First-principles data

Calculations on Ga$_{4}$AsBi$_{3}$ [Amm2, #38] with SevenNet-l3i5 (machine-learned potential) yield a unit cell volume (Z = 2) of 495.8 Å³. Calculations on MgNiF$_{4}$ [Cmmm, #65] with r2SCAN+U yield a unit cell volume (12 atoms) of 132.1 Å³ and a volume per atom of 11.01 Å³. Calculations on K3TaSe3S [Cm] with HSEsol yield a unit cell volume of 509.4 Å³ and a number of atoms in the cell of 16. Calculations on La6Tl3In [Pmm2] with HSE yield a unit cell volume (Z = 1) of 333.2 Å³ and a volume per atom of 33.32 Å³. Calculations on WPt$_{4}$Cu$_{3}$ [I4/mmm, #139] with PET-OMat-S (machine-learned potential) yield a unit cell volume (Z = 2) of 229.1 Å³. With GGA-PBEsol, we obtain for TiSi$_{2}$C$_{3}$ [P3m1, #156] a unit cell volume of 66.90 Å³ and a number of atoms in the cell of 6. Calculations on Li$_{3}$MnNb$_{3}$O$_{7}$ [P3m1, #156] with r2SCAN+U yield a unit cell volume of 138.6 Å³ and a number of atoms in the cell of 14. With vdW-DF-cx, we obtain for cotunnite-type CaCl2 [Pnma] a unit cell volume (Z = 4) of 268.6 Å³ and a volume per atom of 22.38 Å³. Calculations on InAl2Se3 [C2/m] with rev-vdW-DF2 yield a unit cell volume of 640.7 Å³ and a number of atoms in the cell of 24. With r²SCAN, we obtain for ErRu3O9 [R-3m] a unit cell volume (hexagonal axes) of 982.0 Å³, a number of formula units Z of 6 and a volume per atom of 12.59 Å³. Calculations on rock-salt stannous telluride [Fm$\bar{3}$m, #225] with r²SCAN yield a unit cell volume of 257.1 Å³ and a number of atoms in the cell of 8. With r²SCAN, we obtain for Ti$_{3}$C$_{2}$N [Immm, #71] a unit cell volume (Z = 2) of 118.7 Å³. With MACE-MPA-0 (machine-learned potential), we obtain for In$_{2}$AlAs$_{3}$ [P$\bar{3}$m1, #164] a unit cell volume of 130.5 Å³ and a number of formula units Z of 1. Calculations on NdAu2Si2 [I4/mmm, no. 139] with r²SCAN yield a unit cell volume (10 atoms) of 190.1 Å³ and a volume per atom of 19.01 Å³. With GGA-PBEsol, we obtain for V$_{3}$Mo [Fm$\bar{3}$m, #225] a unit cell volume of 215.9 Å³ and a number of atoms in the cell of 16. Calculations on Ba$_{4}$SrHf$_{5}$O$_{15}$ [R$\bar{3}$m, #166] with r²SCAN yield a unit cell volume (hexagonal axes) of 1084 Å³ and a number of formula units Z of 3. Calculations on In$_{3}$GaAl$_{2}$P$_{6}$ [P1, #1] with PET-OMAD-S (machine-learned potential) yield a unit cell volume (12 atoms) of 272.6 Å³. Calculations on PdSe2 [Pa-3] with PET-OMAD-S (machine-learned potential) yield a unit cell volume of 232.7 Å³ and a number of formula units Z of 4. With GGA-PBEsol, we obtain for L12 YPt$_{3}$ a unit cell volume of 67.04 Å³ and a number of atoms in the cell of 4. With r²SCAN, we obtain for Zr3TiS8 [R-3m] a unit cell volume (hexagonal axes) of 821.5 Å³ and a number of atoms in the cell of 36. With MS2, we obtain for cubic GaMo$_{4}$S$_{8}$ a unit cell volume of 932.4 Å³, a number of formula units Z of 4 and a volume per atom of 17.93 Å³. Calculations on half-Heusler ZrRuSb with r²SCAN yield a unit cell volume (Z = 4) of 251.8 Å³. With r²SCAN, we obtain for Ti$_{4}$N$_{5}$ [I4/m, #87] a unit cell volume of 183.9 Å³ and a number of formula units Z of 2. Calculations on ordered Cs$_{0.5}$K$_{0.5}$ClF$_{2}$ [R$\bar{3}$m, #166] with HSE yield a unit cell volume (hexagonal axes, 24 atoms) of 655.2 Å³.